Calculated properties

[r2SCAN+rVV10] CoPSe (space group P213): unit cell volume = 172.4 Å³, number of atoms in the cell = 12, volume per atom = 14.37 Å³
[PET-OMat-S+D3(BJ) (machine-learned potential)] InSbS₃ (space group Cm): volume of the conventional unit cell (10 atoms) = 230.5 Å³
[r2SCAN+rVV10] NaMgBi (space group Cmc2₁): conventional cell volume (Z = 12) = 989.3 Å³, volume per atom = 27.48 Å³
[r²SCAN] orthorhombic perovskite magnesium titanate: cell volume V = 196.7 Å³, number of atoms in the cell = 20
[optB88-vdW] Te3MoO12 (space group R-3): cell volume (hexagonal axes, 48 atoms) = 623.6 Å³
[r²SCAN] LaZr₂Si₄ (space group Immm): conventional cell volume = 269.1 Å³, number of formula units Z = 2
[PBEsol] hafnium(IV) nitride (space group C2/m): conventional cell volume (14 atoms) = 179.9 Å³, volume per atom = 12.85 Å³
[TM] Au₂Sb (space group P6₃/mmc): cell volume (Z = 2) = 127.0 Å³